Calculated properties

crystal, symmetry, system, theory, remark, result
(100)-oriented TaRuSb surface, F-43m, half a layer of Ru termination above TaSb, r²SCAN, -, outward displacement of the outermost Ru atoms relative to the slab centre -0.33 Å
GdVO4, I4_1/amd, -, PBE+U, -, enthalpy of formation -3.16 eV atom⁻¹
Ca2AlTiO6, C2/m, -, r²SCAN, -, mass density 3.87 g/cc
3C-SiC (100) covered by MoRh3, -, -, r2SCAN with HSE06 band edges, this method failed its lab check, n-type barrier height 0.76 eV; p-type barrier height 1.47 eV
TiV2Al, F-43m, -, PBEsol, -, bulk modulus 158 GPa
TlCa3I8, R-3m, -, r2SCAN+rVV10, -, DOS at E_F 0.33 per eV per atom
"glassy Fe–Nb–Mo–B (57 at.% Fe, 11 at.% Nb, 9 at.% Mo and 23 at.% B)", -, -, r²SCAN, a learned potential made the glass, ρ 7.723 g/cc; formation energy per atom (E_form) 0.022 eV atom⁻¹
Ag2CuGeSe4, I-4, -, r²SCAN, -, unscreened Drude plasma frequency ħω_p 2.38 eV; lowest of the three principal unscreened plasma energies 2.30 eV; lowest plasmon energy 15.49 eV; solar absorptance α_s (opaque) 71 %; VLT (10 nm film) 64 %; spectral width of the indefinite-permittivity range 0.00 eV